Calculated properties

TiZrSnC in P-6m2, no. 187 / PET-OMAD-S (machine-learned potential) / conventional cell volume 128.4 Å³ / number of formula units Z 2
Ta5O7 in P4/mmm, no. 123 / r2SCAN+rVV10 / conventional cell volume (Z = 1) 144.2 Å³
MgZn5Se6 in P3m1, no. 156 / MACE-MPA-0+D3(BJ) (machine-learned potential) / cell volume 281.3 Å³ / number of formula units Z 1 / volume per atom 23.44 Å³
Ti2Al3 in I4/mmm, no. 139 / EAM (force field) (remark: doubtful: it relaxed to a cell whose proportions differ from the given one's by over 8%) / volume of the conventional unit cell 164.9 Å³ / number of atoms in the cell 10
Bi2S2BrI in Pmm2, no. 25 / MACE-MPA-0+D3(BJ) (machine-learned potential) (remark: doubtful: it relaxed to a cell whose proportions differ from the given one's by over 8%) / volume of the conventional unit cell 194.3 Å³ / number of formula units Z 1
CsRb3AgSb in Cmcm, no. 63 / DFT-r2SCAN / cell volume (Z = 4) 1062 Å³
Be6SiO8 in Pnma, no. 62 / DFT-r2SCAN / cell volume V (Z = 4) 456.6 Å³
CaNi8In3 in R3m, no. 160 / DFT-r2SCAN / volume of the conventional unit cell (hexagonal axes, 36 atoms) 500.4 Å³ / volume per atom 13.90 Å³